## Y5Se4S in I4/mmm
r2SCAN results
energy above the ground-state hull: 19 meV atom⁻¹
cohesive energy E_c: 5.42 eV/atom
DOS(E_F): 0.48 per eV per atom
bare Sommerfeld coefficient: 11.2 mJ/(mol K²)
D_calc: 5.63 g/cc

## tetragonal Fe2TaTi in P4/mmm, #123
r2SCAN results
energy above the ground-state hull: 35 meV atom⁻¹
cohesive energy E_c: 5.62 eV/atom
DOS(E_F): 0.53 per eV per atom
bare Sommerfeld coefficient: 5.00 mJ/(mol K²)
D_calc: 10.26 g/cc
formation energy with SOC: -0.138 eV/atom